DFT results

Compound; Symmetry; Method; Remark; ΔHf [eV per atom]
WTiC; #65; DFT (LDA); doubtful: it includes the strain energy of another functional's geometry; -0.43